Calculated properties

According to r2SCAN, CaPtBe in P213 has a unit cell volume (12 atoms) of 228.4 Å³.
At the PBEsol level, trigonal Te in P3121 shows a volume of the conventional unit cell of 95.15 Å³ and a number of atoms in the cell of 3.
According to r2SCAN+U, Li4VCl6F in F-43m has a volume of the conventional unit cell of 1033 Å³, a number of formula units Z of 4 and a volume per atom of 21.53 Å³.
At the PBE level, wurtzite gallium nitride in P6₃mc shows a cell volume V of 47.54 Å³ and a number of atoms in the cell of 4.
At the r2SCAN level, L12 AlPt₃ shows a conventional cell volume of 58.84 Å³ and a number of atoms in the cell of 4.
According to PET-OMat-S (machine-learned potential), Ti₄GeSi₃ in R3 has a unit cell volume (hexagonal axes) of 372.8 Å³ and a number of formula units Z of 3.
At the PBEsol level, PdTa in P4/nmm shows a cell volume V of 64.45 Å³ and a number of formula units Z of 2.
According to PBEsol, NiAs-type nickel bismuthide has a unit cell volume of 75.51 Å³, a number of formula units Z of 2 and a volume per atom of 18.88 Å³.
At the HSE06 level, Mn₃Cd₃S₂Se₄ in P3̄m1 (remark: not the ground state) shows a conventional cell volume of 250.6 Å³, a number of formula units Z of 1 and a volume per atom of 20.88 Å³.
According to r2SCAN, CsIn3F10 in Pmma has a unit cell volume of 432.0 Å³ and a number of formula units Z of 2.
At the PET-MAD-S 1.6 (machine-learned potential) level, In₂Au in Fm3̄m shows a unit-cell volume (12 atoms) of 284.1 Å³.
At the HSE06 level, NaKPH in P3m1 shows a volume of the conventional unit cell of 92.91 Å³ and a number of formula units Z of 1.
According to r2SCAN, PuSc₃Y₂S₆ in C2/m has a unit cell volume (Z = 2) of 469.2 Å³.
According to PET-MAD-S 1.6 (machine-learned potential), platinum monoboride in Cmcm has a volume of the unit cell of 87.59 Å³ and a number of atoms in the cell of 8.
According to r2SCAN, Cu14AuGe in Amm2 has a volume of the conventional unit cell of 388.2 Å³ and a number of atoms in the cell of 32.
At the AM05 level, SnHfSr₂O₆ in I4/m shows a unit cell volume (20 atoms) of 268.3 Å³.
At the r2SCAN level, InTe2 in P-3m1 shows a cell volume (3 atoms) of 91.97 Å³.
According to r2SCAN, In₂Ag₅O₆ in P3̄1m has a volume of the conventional unit cell of 183.8 Å³ and a number of atoms in the cell of 13.
According to PET-OMAD-S (machine-learned potential), AgCd2GaSe4 in I-42m has a unit cell volume (16 atoms) of 419.0 Å³.
According to PBE, Ag₆SbBi in P6̄m2 has a unit cell volume of 179.7 Å³, a number of atoms in the cell of 8 and a volume per atom of 22.46 Å³.
According to PBE, PdFeGeSi in P2₁ has a cell volume V of 107.3 Å³ and a number of formula units Z of 2.
At the rVV10 level, PNO₂F₆ in Cmmm (remark: doubtful: two programs disagree under rVV10) shows a volume of the conventional unit cell (20 atoms) of 236.9 Å³.
According to r2SCAN+rVV10, Ta₂Hg₂SeS₃ in Pc has a volume of the unit cell of 354.1 Å³ and a number of formula units Z of 2.
According to r2SCAN, Cr₃CsH₁₀ in C2/m has a cell volume (28 atoms) of 364.3 Å³.